With r²SCAN, we obtain for K2Ge2O5 (P-43m) a unit cell volume of 342.0 Å³, a number of atoms in the cell of 18 and a volume per atom of 19.00 Å³.
Calculations on ordered Ga₀.₅Al₀.₅P₀.₅Sb₀.₅ (Pmm2) with MACE-MPA-0 (machine-learned potential) yield a unit cell volume of 99.30 Å³ and a number of atoms in the cell of 4.
With GGA-PBEsol, we obtain for niobium hemicarbide (Fd3̄m) a unit cell volume of 665.0 Å³, a number of formula units Z of 16 and a volume per atom of 13.85 Å³.
Calculations on Cs₄Cu₃NiAs₄ (P1) with PET-OMat-S (machine-learned potential) yield a unit cell volume (12 atoms) of 379.1 Å³.
Calculations on RhFe (I4₁/amd) with optPBE-vdW yield a unit cell volume of 105.6 Å³, a number of atoms in the cell of 8 and a volume per atom of 13.20 Å³.
With r²SCAN, we obtain for KLiWO4·H2O (Pbca) a unit cell volume of 1050 Å³ and a number of formula units Z of 8.
With Stillinger-Weber (force field), we obtain for HgZn₂S₃ (Imm2) a unit cell volume of 257.1 Å³ and a number of formula units Z of 2.
With HSE06+D3(BJ), we obtain for As₂OS₂ (P1) a unit cell volume (10 atoms) of 195.0 Å³ and a volume per atom of 19.50 Å³.
With GGA-PBEsol, we obtain for Ti₂ZrC₃ (I4/mmm) a unit cell volume (12 atoms) of 131.4 Å³ and a volume per atom of 10.95 Å³.
With r2SCAN+rVV10, we obtain for YInTe₂ (R3̄m) a unit cell volume (hexagonal axes) of 399.0 Å³ and a number of atoms in the cell of 12.
Calculations on Sr₂AuSb (P4/mmm) with GAM yield a unit cell volume (Z = 1) of 132.0 Å³.
With PET-OMAD-S+D3(BJ) (machine-learned potential), we obtain for SrAg₂Se₂ (I4/mmm) a unit cell volume of 214.3 Å³, a number of atoms in the cell of 10 and a volume per atom of 21.43 Å³.